Simulation summary

* Sc4C2SbAs in P-6m2, #187: PET-OMat-S (machine-learned potential) lowest optical phonon at the zone centre (negative if imaginary) 71.56 cm⁻¹
* RbLi2SbBr6 in R-3, #148, biaxial ε_∥ = -1.6%, (0001) plane: GGA-PBEsol lowest optical phonon at the zone centre (negative if imaginary) 39.41 cm⁻¹